First-principles data

Task: estimate the DFT (r2SCAN) result for MnCoZn4 (space group #71) (keeping the MnRuZn4 lattice).
Answer: mean nearest-neighbour distance 2.512 angstrom and ⟨dNN⟩ (Co site, 14-fold coordination) 2.760 angstrom

Task: estimate the HSE06+D3 result for Bi15O16Te2Cl15 (space group P4mm).
Answer: computed electronic band gap 1.83 eV

Q: What does HSE06 with spin–orbit coupling give for positive charge carriers (holes) in Hf2ZrNiPd3As4 (space group #6)?
A: The Seebeck coefficient S at T = 600 K and doping concentration 1e+18 cm⁻³ is 1 μV/K, the Seebeck coefficient S at T = 600 K and doping concentration 1e+19 cm⁻³ is 2 μV/K, the Seebeck coefficient S at T = 600 K and doping concentration 1e+20 cm⁻³ is 9 μV/K and the Seebeck coefficient S at T = 600 K and doping concentration 1e+21 cm⁻³ is 39 μV/K.

Q: What does DFT (r2SCAN) give for CuAg7 (space group #166)?
A: The partial DOS of Cu 3d states at EF per eV and Cu atom is 0.087 and the partial DOS of Ag 4d states at EF per eV and Ag atom is 0.038.

Task: estimate the r2SCAN with spin–orbit coupling result for iridium diphosphide (space group #14) (remark: The undoped crystal's own electrons and holes change the coefficient by 10 μV/K or more up to 10¹⁹ per cm³ at 900 K, and the second set's often at heavier doping and lower temperature too. Those values hang on the gap, and on giving electrons and holes the same relaxation time. r2SCAN usually makes a gap too narrow. HSE06 gives these bands a gap of 1.17 eV).
Answer: σ/τ in the direction of maximum conductivity at zero doping and T = 600 K 0.0057 ×10¹⁸ per Ω m s, σ/τ in the direction of maximum conductivity at zero doping and T = 900 K 0.12 ×10¹⁸ per Ω m s, second-highest principal conductivity over scattering time at 600 K without doping 0.0048 ×10¹⁸ per Ω m s, second-highest principal conductivity over scattering time at 900 K without doping 0.098 ×10¹⁸ per Ω m s, electrical conductivity divided by relaxation time (undoped, third-best conducting axis, 600 K) 0.0044 ×10¹⁸ per Ω m s and electrical conductivity divided by relaxation time (undoped, third-best conducting axis, 900 K) 0.098 ×10¹⁸ per Ω m s

Task: estimate the DFT (r2SCAN) result for La4Cu3In (space group #25).
Answer: nearest-neighbour Cu–Cu distance 2.49 angstrom, shortest Cu–In bond length 2.63 angstrom and shortest La–Cu bond length 2.82 angstrom

Q: What does r2SCAN+rVV10 give for C11H7ClO3 (space group #2)?
A: The energy spacing of the two uppermost valence bands is 0.01 eV.

Q: What does hybrid DFT (HSE06) give for C_{O} in aluminium oxide (space group #60) (Wyckoff position 8d at (0.15, 0.39, 0.4))?
A: The (-/2-) thermodynamic transition level above the valence band edge is 5.05 eV and the (-/2-) thermodynamic transition level below the conduction band edge is 2.44 eV.

Q: What does DFT (r2SCAN) give for La2Pt3AuZn4 (space group #115)?
A: The interband ε2 at 3 eV is 10 and the interband ε2 at 5 eV is 5.4.

Task: estimate the hybrid DFT (HSE06) result for LiMnScCl6 (space group #163).
Answer: computed direct band gap 4.88 eV

Task: estimate the DFT (r2SCAN) result for ZrTaAu (space group #129).
Answer: B0 157 GPa

Task: estimate the DFT (r2SCAN) result for CaPd4In2Al (space group #166) (remark: metallic, and in good metals electrons carry most of the heat).
Answer: bulk modulus divided by modulus of rigidity 2.42, longitudinal wave velocity 3.72 km s⁻¹, shear sound velocity 1.92 km s⁻¹, Debye sound velocity vD 2.15 km s⁻¹, TD 244 K and minimum phonon thermal conductivity 0.61 W/mK